We ran SevenNet-0 (machine-learned potential) on orthorhombic PtRuSr (Imma, #74) and found that its cell volume (Z = 4) is 239.0 Å³. We ran PET-OMat-S (machine-learned potential) on hexagonal Sn2CuCo (P-6m2, #187) and found that its cell volume V is 145.5 Å³ and its number of atoms in the cell is 8. We ran HSE06+D3(BJ) on triclinic C12H12Br4CuN2 (P-1, #2) and found that its volume of the unit cell (31 atoms) is 373.5 Å³. When orthorhombic AuV (Pmma, #51) is calculated with DFT (LDA), the unit-cell volume (4 atoms) is 58.36 Å³. When Pb2HfSnO6 (Pmm2) is calculated with MACE-MPA-0 (machine-learned potential), the unit cell volume (Z = 1) is 143.9 Å³ and the volume per atom is 14.39 Å³. We ran DFT (r2SCAN) on cubic strontium iodide (SrI2) (Fm-3m, #225) and found that its unit-cell volume (12 atoms) is 520.5 Å³. When rhombohedral AgPt2B (R3m, #160) is calculated with PET-MAD-S 1.6 (machine-learned potential), the cell volume (hexagonal axes, Z = 3) is 173.9 Å³. When trigonal AgNaBr2 (P3m1, #156) is calculated with vdW-DF2, the volume of the conventional unit cell is 336.5 Å³ and the number of atoms in the cell is 12. When cubic ZnCuHfMg (F-43m, #216) is calculated with DFT (PBEsol), the unit cell volume is 256.2 Å³ and the number of atoms in the cell is 16. We ran DFT (r2SCAN) on cubic PtCaGe (P213, #198) and found that its unit cell volume (12 atoms) is 269.4 Å³. We ran DFT (r2SCAN) on orthorhombic K2TeOF4 (Cmcm, #63) and found that its unit-cell volume (Z = 4) is 559.7 Å³. We ran DFT (PBEsol) on NaK3ZrSe4 (P-43m) and found that its unit cell volume is 444.1 Å³, its number of formula units Z is 1 and its volume per atom is 49.34 Å³. When monoclinic ScKRbSbTe4 (P2/m, #10) is calculated with DFT (r2SCAN), the unit-cell volume (8 atoms) is 282.6 Å³ and the volume per atom is 35.32 Å³. When YWN2 (C2/m) is calculated with DFT (r2SCAN), the unit-cell volume is 188.8 Å³ and the number of atoms in the cell is 16. When triclinic NbBeBr6 (P1, #1) is calculated with r2SCAN+rVV10, the volume of the conventional unit cell (16 atoms) is 430.1 Å³ and the volume per atom is 26.88 Å³. We ran r2SCAN+rVV10 on tetragonal Zn3Ca5 (I4/mcm, #140) and found that its cell volume V (Z = 4) is 927.4 Å³. We ran r2SCAN+U+rVV10 on monoclinic Fe2KRbSi2O8 (P21, #4) and found that its unit cell volume is 423.4 Å³ and its number of formula units Z is 2. We ran MS2 on Zr2SnC MAX phase (P63/mmc) and found that its cell volume (Z = 2) is 143.7 Å³ and its volume per atom is 17.96 Å³. When orthorhombic BeHg4S4Te (Imm2, #44) is calculated with DFT (r2SCAN), the volume of the conventional unit cell is 499.4 Å³ and the number of formula units Z is 2. When tetragonal RuPrSi (P4/nmm, #129) is calculated with DFT (PBE), the volume of the conventional unit cell is 126.8 Å³, the number of formula units Z is 2 and the volume per atom is 21.13 Å³. We ran DFT (r2SCAN) on tetragonal Al2AsP (P-4m2, #115) and found that its volume of the unit cell is 86.72 Å³, its number of formula units Z is 1 and its volume per atom is 21.68 Å³. When orthorhombic tantalum(V) nitride is calculated with DFT (PBEsol), the volume of the unit cell is 406.7 Å³, the number of formula units Z is 4 and the volume per atom is 12.71 Å³. We ran DFT (PBEsol) on trigonal Sn2Ag2LaSr (P-3m1, #164) and found that its volume of the unit cell is 159.2 Å³ and its number of formula units Z is 1. When beta-zirconium nitride chloride is calculated with DFT (PBE), the cell volume (hexagonal axes) is 352.1 Å³, the number of formula units Z is 6 and the volume per atom is 19.56 Å³. We ran EAM (force field) on TiCuAl2 (R-3m) and found that its conventional cell volume (hexagonal axes, Z = 6) is 381.0 Å³. We ran r2SCAN+D4 on rhombohedral AgScC2O6 (R-3, #148) and found that its volume of the unit cell (hexagonal axes) is 339.0 Å³ and its number of formula units Z is 3. When FeNiP4 (P21) is calculated with DFT (r2SCAN), the cell volume V (12 atoms) is 158.3 Å³ and the volume per atom is 13.19 Å³. When cubic CoMoVTi (F-43m, #216) is calculated with MACE-MPA-0 (machine-learned potential), the unit-cell volume is 220.0 Å³ and the number of atoms in the cell is 16. When tetragonal Fe3B2 (P4/mbm, #127) is calculated with DFT (r2SCAN), the conventional cell volume is 88.40 Å³ and the number of atoms in the cell is 10. We ran DFT (LDA) on monoclinic ZnLiRbS2 (C2/c, #15) and found that its unit cell volume (Z = 4) is 416.1 Å³. When rhombohedral PtPdLi2 (R-3m, #166) is calculated with DFT (r2SCAN), the volume of the conventional unit cell (hexagonal axes) is 163.7 Å³ and the number of formula units Z is 3. We ran DFT (r2SCAN) on orthorhombic Ga4IrY (Pmma, #51) and found that its volume of the unit cell (12 atoms) is 214.4 Å³.